DFT results

With HSE06 + spin-orbit coupling, we obtain for p-type carriers in STO (SrTiO3) [R-3c, no. 167] a Seebeck coefficient (1e+18 cm⁻³ doping, 900 K) of 849 uV/K, a Seebeck coefficient (1e+19 cm⁻³ doping, 900 K) of 651 uV/K, a Seebeck coefficient (1e+20 cm⁻³ doping, 900 K) of 452 uV/K and a Seebeck coefficient (1e+21 cm⁻³ doping, 900 K) of 254 uV/K. With HSE06 + spin-orbit coupling, we obtain for electrons in Sr5Sn3 [I4/mcm] a Seebeck coefficient (1e+18 cm⁻³ doping, 900 K) of -69 uV/K, a Seebeck coefficient (1e+19 cm⁻³ doping, 900 K) of -70 uV/K, a Seebeck coefficient (1e+20 cm⁻³ doping, 900 K) of -79 uV/K and a Seebeck coefficient (1e+21 cm⁻³ doping, 900 K) of -66 uV/K. Calculations on p-type carriers in LaInWO6 [P-31c, no. 163] with r2SCAN + spin-orbit coupling (remark: The holes are so heavy that they may hop rather than move in bands, which the calculation assumes) yield a Seebeck coefficient (1e+18 cm⁻³ doping, 900 K) of 886 uV/K, a Seebeck coefficient (1e+19 cm⁻³ doping, 900 K) of 688 uV/K, a Seebeck coefficient (1e+20 cm⁻³ doping, 900 K) of 490 uV/K and a Seebeck coefficient (1e+21 cm⁻³ doping, 900 K) of 293 uV/K. Calculations on electrons in the conduction band of digallium pentatelluride (Ga2Te5) [I4/m, no. 87] with HSE06 + spin-orbit coupling yield a Seebeck coefficient (1e+18 cm⁻³ doping, 900 K) of -655 uV/K, a Seebeck coefficient (1e+19 cm⁻³ doping, 900 K) of -458 uV/K, a Seebeck coefficient (1e+20 cm⁻³ doping, 900 K) of -271 uV/K and a Seebeck coefficient (1e+21 cm⁻³ doping, 900 K) of -123 uV/K. With r2SCAN + spin-orbit coupling, we obtain for holes in Hg(NH2)Cl [Pmma] a Seebeck coefficient (1e+18 cm⁻³ doping, 900 K) of 750 uV/K, a Seebeck coefficient (1e+19 cm⁻³ doping, 900 K) of 552 uV/K, a Seebeck coefficient (1e+20 cm⁻³ doping, 900 K) of 356 uV/K and a Seebeck coefficient (1e+21 cm⁻³ doping, 900 K) of 171 uV/K. Calculations on electrons in the conduction band of BaAl2(P2O7)2 [P-1, no. 2] with r2SCAN + spin-orbit coupling yield a Seebeck coefficient (1e+18 cm⁻³ doping, 900 K) of -583 uV/K, a Seebeck coefficient (1e+19 cm⁻³ doping, 900 K) of -385 uV/K, a Seebeck coefficient (1e+20 cm⁻³ doping, 900 K) of -196 uV/K and a Seebeck coefficient (1e+21 cm⁻³ doping, 900 K) of -48 uV/K. Calculations on p-type carriers in Li3Sc(BO3)2 [P2_1/c, no. 14] with HSE06 + spin-orbit coupling yield a Seebeck coefficient (1e+18 cm⁻³ doping, 900 K) of 827 uV/K, a Seebeck coefficient (1e+19 cm⁻³ doping, 900 K) of 629 uV/K, a Seebeck coefficient (1e+20 cm⁻³ doping, 900 K) of 430 uV/K and a Seebeck coefficient (1e+21 cm⁻³ doping, 900 K) of 233 uV/K. Calculations on p-type carriers in Ba5As2OS [Cmc2_1, no. 36] with r2SCAN + spin-orbit coupling (remark: The undoped crystal's own electrons and holes change the coefficient by 10 μV/K or more up to 10¹⁸ per cm³ at 900 K, and the second set's often at heavier doping and lower temperature too. Those values hang on the gap, and on giving electrons and holes the same relaxation time. r2SCAN usually makes a gap too narrow. HSE06 gives these bands a gap of 1.12 eV) yield a Seebeck coefficient (1e+18 cm⁻³ doping, 900 K) of 372 uV/K, a Seebeck coefficient (1e+19 cm⁻³ doping, 900 K) of 376 uV/K, a Seebeck coefficient (1e+20 cm⁻³ doping, 900 K) of 193 uV/K and a Seebeck coefficient (1e+21 cm⁻³ doping, 900 K) of 73 uV/K. Calculations on p-type carriers in ordered Hf0.5Zr0.5O2 [Cmmm, no. 65] with r2SCAN + spin-orbit coupling yield a Seebeck coefficient (1e+18 cm⁻³ doping, 900 K) of 730 uV/K, a Seebeck coefficient (1e+19 cm⁻³ doping, 900 K) of 532 uV/K, a Seebeck coefficient (1e+20 cm⁻³ doping, 900 K) of 336 uV/K and a Seebeck coefficient (1e+21 cm⁻³ doping, 900 K) of 160 uV/K. With r2SCAN + spin-orbit coupling, we obtain for electrons in L12 ScAl3 [Pm-3m] (remark: The undoped crystal's own electrons and holes change the coefficient by 10 μV/K or more up to 10²⁰ per cm³ at 300 K, up to 10²¹ at 600 K and up to 10²¹ at 900 K, and the second set's often at heavier doping and lower temperature too. Those values, of which some even have their sign reversed, hang on the overlap, and on giving electrons and holes the same relaxation time. r2SCAN can close a real gap. HSE06 gives these bands no gap) a Seebeck coefficient (1e+18 cm⁻³ doping, 900 K) of 2 uV/K, a Seebeck coefficient (1e+19 cm⁻³ doping, 900 K) of 2 uV/K, a Seebeck coefficient (1e+20 cm⁻³ doping, 900 K) of 2 uV/K and a Seebeck coefficient (1e+21 cm⁻³ doping, 900 K) of 3 uV/K. With HSE06 + spin-orbit coupling, we obtain for p-type carriers in AgGa(SeO4)2 [C2/m, no. 12] (remark: The holes are so heavy that they may hop rather than move in bands, which the calculation assumes) a Seebeck coefficient (1e+18 cm⁻³ doping, 900 K) of 826 uV/K, a Seebeck coefficient (1e+19 cm⁻³ doping, 900 K) of 628 uV/K, a Seebeck coefficient (1e+20 cm⁻³ doping, 900 K) of 429 uV/K and a Seebeck coefficient (1e+21 cm⁻³ doping, 900 K) of 229 uV/K. Calculations on p-type carriers in chalcopyrite silver indium telluride with HSE06 + spin-orbit coupling yield a Seebeck coefficient (1e+18 cm⁻³ doping, 900 K) of 540 uV/K, a Seebeck coefficient (1e+19 cm⁻³ doping, 900 K) of 403 uV/K, a Seebeck coefficient (1e+20 cm⁻³ doping, 900 K) of 217 uV/K and a Seebeck coefficient (1e+21 cm⁻³ doping, 900 K) of 82 uV/K.